DFT results

Crystal & Space group & Functional & Remark & Net moment per formula unit [μB] \\
\hline
CeAgNa2Br6 & C2 & r2SCAN+U & - & 1.0 \\
Tl2MgC2O6 & R-3m & r2SCAN+rVV10 & - & 0.00 \\
CaCl2 & P-3m1 & r2SCAN+rVV10 & - & 0.00 \\
Nb5FeK2O15 & Cmmm & r²SCAN & another spin order may be lower & 5.01 \\
Na3OsO6H2 & P21/m & r²SCAN & - & 0.00 \\
RaLaCuO5B & P4bm & r2SCAN+U & - & 0.00 \\
NiLi2F4 & Pbam & r2SCAN+U & the magnetic order is undecided & 0.00 \\
CuGdO2 & R-3m & GGA-PBEsol & other calculations of this phase find no net moment & 7.0 \\
TiNa3Cl6 & P21/c & r2SCAN+U+rVV10 & the magnetic order is undecided & 1.0 \\
Ga4Ti3 & I4/mmm & GGA-PBEsol & - & 0.00 \\
HBO2 & Pca21 & r2SCAN+rVV10 & - & 0.00 \\
Ti2Zr2C3 & C2/m & r²SCAN & - & 0.00 \\
PtFe7 & I4/mmm & HSE & another spin order may be lower & 22.23 \\
ZnLiP & F-43m & LAK & - & 0.00 \\
Nb2CAs MAX phase & - & r²SCAN & - & 0.00 \\
WMoSc2Mg2O8 & C2/m & HSE & not the ground state; doubtful: a reported test of magnetic order or of stability may not show what is said of it & 0.00 \\
Ge3B4O8Te4 & I-4 & GGA-PBE & - & 0.00 \\
GaB15Se16 & Cm & r2SCAN+D4 & - & 0.00 \\
Al2ZnO4 spinel & Fd-3m & r2SCANh & - & 0.00 \\
rhombohedral Bi2Te3 & R-3m & r2SCAN+rVV10 & - & 0.00 \\
Ta3N2 & I4/mmm & r²SCAN & - & 0.00 \\
Cu5Zn4Te3O18 & C2/c & r²SCAN & the magnetic order is undecided & 0.00 \\
CuAl2Cr3Se8 & R3m & r²SCAN & - & 0.00 \\
Nb2Ge & P4/nmm & GGA-PBEsol & - & 0.00 \\
InZnAgMn & P4mm & LDA & another spin order may be lower & 3.43 \\
CoIn & P4/nmm & GGA-PBEsol & the magnetic order is undecided & 1.5 \\
InCrSn2Cl8 & P-1 & r2SCAN+U+rVV10 & - & 3.0 \\
wolframite-type InVO4 & P2/c & GGA-PBEsol & - & 0.00 \\
AuCl & P42/ncm & r2SCAN+rVV10 & - & 0.00 \\
CoPrSrO4 & I4mm & r²SCAN & 4f moments left out & 0.00 \\
Li4Mn2(CN2)N2 & I4/mmm & r²SCAN & - & 0.00 \\
Bi2CaSb2O9 & Fmm2 & r²SCAN & - & 0.00 \\